DFT results

| compound | space group | functional | bulk resistivity times mean free path along the axis where the product is largest [×10⁻¹⁶ Ω m²] |
|---|---|---|---|
| Sc2NbC2 | #166 | DFT-r2SCAN | 55.3 |